Computed values

| Formula | Symmetry | Functional | Result |
|---|---|---|---|
| TiTa2NbB4 | Pmm2 | r2SCAN | elastic constant (C11) 558 GPa; elastic constant (C12) 160 GPa; elastic constant (C13) 130 GPa; elastic constant (C22) 510 GPa; elastic constant (C23) 138 GPa; elastic constant (C33) 534 GPa |
| KSn(C2O4)F | P21/c, No. 14 | r²SCAN+rVV10 | elastic constant (C11) 28.1 GPa; elastic constant (C12) 6.2 GPa; elastic constant (C13) 12.4 GPa; elastic constant (C22) 58.6 GPa; elastic constant (C23) 15.2 GPa; elastic constant (C33) 45.1 GPa |
| Sc2Pt2Zn3 | C2/m | r2SCAN | elastic constant (C46) 0.7 GPa |
| C8H22Al2F2N2O8P2 | P-1, No. 2 | r²SCAN+rVV10 | elastic constant (C24) 0.8 GPa; elastic constant (C25) -0.7 GPa; elastic constant (C26) 2.4 GPa; elastic constant (C34) 1.9 GPa; elastic constant (C35) -1.8 GPa; elastic constant (C36) 1.7 GPa |
| SrGa2 | P6/mmm, No. 191 | r2SCAN | elastic constant (C11) 119 GPa; elastic constant (C12) 28.2 GPa; elastic constant (C13) 16.5 GPa; elastic constant (C33) 79.8 GPa; elastic constant (C44) 29.0 GPa |
| YMnRuGe2 | I-4m2, No. 119 | r2SCAN | elastic constant (C11) 199 GPa; elastic constant (C12) 91.7 GPa; elastic constant (C13) 87.1 GPa; elastic constant (C33) 204 GPa; elastic constant (C44) 77.7 GPa; elastic constant (C66) 80.8 GPa |
| Pt2Ag5 | C2/m, No. 12 | r2SCAN | elastic constant (C11) 195 GPa; elastic constant (C12) 114 GPa; elastic constant (C13) 99.9 GPa; elastic constant (C22) 173 GPa; elastic constant (C23) 129 GPa; elastic constant (C33) 193 GPa |
| V2CoNi | P4/mmm, No. 123 | r2SCAN | elastic constant (C11) 257 GPa; elastic constant (C12) 203 GPa; elastic constant (C13) 160 GPa; elastic constant (C33) 362 GPa; elastic constant (C44) 135 GPa; elastic constant (C66) 121 GPa |
| Ge2WF8 | P-1 | r²SCAN+U+rVV10 | elastic constant (C45) -2.1 GPa; elastic constant (C46) -1.4 GPa; elastic constant (C56) 0.5 GPa |
| Sn3O4 | P21/c, No. 14 | r²SCAN+rVV10 | elastic constant (C11) 42.2 GPa; elastic constant (C12) 11.4 GPa; elastic constant (C13) 16.0 GPa; elastic constant (C22) 101 GPa; elastic constant (C23) 61.6 GPa; elastic constant (C33) 137 GPa |
| Nd4Cu2O7 | C2/m, No. 12 | r2SCAN | elastic constant (C11) 189 GPa; elastic constant (C12) 69.5 GPa; elastic constant (C13) 87.6 GPa; elastic constant (C22) 234 GPa; elastic constant (C23) 110 GPa; elastic constant (C33) 196 GPa |
| MgScInS4 | Imma | r2SCAN | elastic constant (C11) 121 GPa; elastic constant (C12) 40.2 GPa; elastic constant (C13) 65.6 GPa; elastic constant (C22) 130 GPa; elastic constant (C23) 61.6 GPa; elastic constant (C33) 99.7 GPa |
| Y3AuZn2 | P4/mmm, No. 123 | r2SCAN | elastic constant (C11) 112 GPa; elastic constant (C12) 56.2 GPa; elastic constant (C13) 53.1 GPa; elastic constant (C33) 107 GPa; elastic constant (C44) 44.7 GPa; elastic constant (C66) 47.8 GPa |
| C20H30MnN16O4S2 | P-1, No. 2 | r²SCAN+rVV10 | elastic constant (C45) 1.5 GPa; elastic constant (C46) -0.2 GPa; elastic constant (C56) -0.1 GPa |
| CaCuP2O7 | P-1, No. 2 | r2SCAN | elastic constant (C45) -6.0 GPa; elastic constant (C46) -7.3 GPa; elastic constant (C56) 6.4 GPa |
| Ba3Cu4Si2 | C2/m | r2SCAN | elastic constant (C11) 79.6 GPa; elastic constant (C12) 22.5 GPa; elastic constant (C13) 30.6 GPa; elastic constant (C22) 97.1 GPa; elastic constant (C23) 28.3 GPa; elastic constant (C33) 65.5 GPa |
| χ-phase Mo5Re24 | - | r2SCAN | elastic constant (C11) 523 GPa; elastic constant (C12) 278 GPa; elastic constant (C44) 80.9 GPa |
| Y3MgAgAu2In2 | Amm2, No. 38 | r2SCAN | elastic constant (C44) 41.1 GPa; elastic constant (C55) 53.7 GPa; elastic constant (C66) 57.0 GPa |
| AgGaSiSe4 | I-4, No. 82 | r²SCAN+rVV10 | elastic constant (C11) 59.4 GPa; elastic constant (C12) 20.7 GPa; elastic constant (C13) 35.9 GPa; elastic constant (C33) 52.9 GPa; elastic constant (C44) 25.4 GPa; elastic constant (C66) 19.0 GPa |
| ZnCrO4 | P21/c, No. 14 | r2SCAN | elastic constant (C46) 3.0 GPa |
| Mg2CoN2 | C2/m | r2SCAN | elastic constant (C46) -1.8 GPa |
| BaIrAgGa2 | P4/mmm, No. 123 | r2SCAN | elastic constant (C11) 241 GPa; elastic constant (C12) 11.3 GPa; elastic constant (C13) 12.2 GPa; elastic constant (C33) 171 GPa; elastic constant (C44) 6.8 GPa; elastic constant (C66) 10.2 GPa |
| Pt(SO4)2 | C2/m | r²SCAN+rVV10 | elastic constant (C46) -3.2 GPa |
| TiSe3 | P21/m, No. 11 | r²SCAN+rVV10 | elastic constant (C11) 97.6 GPa; elastic constant (C12) 18.8 GPa; elastic constant (C13) 8.5 GPa; elastic constant (C22) 144 GPa; elastic constant (C23) 15.4 GPa; elastic constant (C33) 52.5 GPa |
| AuIrSe2 | R-3m, No. 166 | r2SCAN | elastic constant (C11) 144 GPa; elastic constant (C12) 58.9 GPa; elastic constant (C13) 80.8 GPa; elastic constant (C33) 283 GPa; elastic constant (C44) 14.0 GPa; elastic constant (C14) -1.2 GPa |
| Li6Y(BO3)3 | P21/c, No. 14 | r2SCAN | elastic constant (C11) 158 GPa; elastic constant (C12) 60.2 GPa; elastic constant (C13) 48.4 GPa; elastic constant (C22) 148 GPa; elastic constant (C23) 56.0 GPa; elastic constant (C33) 130 GPa |
| ScNi6Al6 | Immm, No. 71 | r2SCAN | elastic constant (C44) 60.4 GPa; elastic constant (C55) 102 GPa; elastic constant (C66) 68.3 GPa |
| Pt5GaSb | P4/mmm | r2SCAN | elastic constant (C11) 264 GPa; elastic constant (C12) 166 GPa; elastic constant (C13) 172 GPa; elastic constant (C33) 279 GPa; elastic constant (C44) 82.9 GPa; elastic constant (C66) 97.8 GPa |
| Pb4La2O7 | P-1, No. 2 | r²SCAN+rVV10 | elastic constant (C11) 83.1 GPa; elastic constant (C12) 22.4 GPa; elastic constant (C13) 10.9 GPa; elastic constant (C22) 98.6 GPa; elastic constant (C23) 15.9 GPa; elastic constant (C33) 46.4 GPa |
| Hf3NiPd3As4 | Pm, No. 6 | r2SCAN | elastic constant (C46) -3.8 GPa |
| C22H42Si2 | P-1, No. 2 | r²SCAN+rVV10 | elastic constant (C45) 2.6 GPa; elastic constant (C46) -3.3 GPa; elastic constant (C56) -5.2 GPa |
| LaNiZn | C2/m, No. 12 | r2SCAN | elastic constant (C11) 77.8 GPa; elastic constant (C12) 67.6 GPa; elastic constant (C13) 53.1 GPa; elastic constant (C22) 106 GPa; elastic constant (C23) 69.7 GPa; elastic constant (C33) 96.8 GPa |